First-principles data

Crystal, Space group, Method, Result
Ti₄UCa₃O₁₂, Pm, r2SCAN+U, U local moment 2.19 Bohr magnetons
Ag₆AsF₁₂, R3̄, DFT-r2SCAN, Ag local moment 0.11 Bohr magnetons